At the r2SCAN, against HSE06's band edges level, Fe_i in CaTa4O11 (P6322) shows an EC − ED of 0.41 eV and a distance of the deepest charge transition level from the closer band edge of 2.35 eV. According to r2SCAN, against HSE06's band edges, interstitial Ni in Bi2O2(SO4) (C2/c) has an EC − ED of 1.54 eV, an acceptor level above the VBM of 3.26 eV and a distance of the deepest charge transition level from the closer band edge of 1.98 eV. At the a hydrogen-like model (on r2SCAN's band mass) level, interstitial Au in ScGa3N4 (Cm) (remark: a hydrogen-like estimate) shows an EC − ED of 0.02 eV.